* Ba2CaP2 [P21/c]: r2SCAN+rVV10 shifted to the HSE06 gap refractive index at 589 nm at 23° to the c axis 2.99, refractive index along the b axis at 589 nm 3.09, refractive index at 589 nm in a direction 16° from the a axis 3.11